Within r²SCAN, MoAl$_5$ in P6$_3$22, No. 182 is found to have an Im ε$_{inter}$ at ħω = 0.5 eV of 13, an Im ε$_{inter}$ at ħω = 0.75 eV of 13, an Im ε$_{inter}$ at ħω = 1 eV of 17, an Im ε$_{inter}$ at ħω = 1.25 eV of 18, an Im ε$_{inter}$ at ħω = 1.5 eV of 24 and an Im ε$_{inter}$ at ħω = 2 eV of 34. Sc$_3$ZrPd$_4$ in R$\bar{3}$m, No. 166 was studied in r²SCAN, where its Im ε$_{inter}$ at ħω = 3 eV equals 4.9 and its Im ε$_{inter}$ at ħω = 5 eV equals 14.